DFT results

PbZn5Te6 (P3m1, no. 156) by DFT (PBEsol) -> volume of the unit cell 361.5 Å³, number of formula units Z 1
ZnInSnSb3 (P3m1, no. 156) by r2SCAN meta-GGA -> unit cell volume 197.7 Å³, number of atoms in the cell 6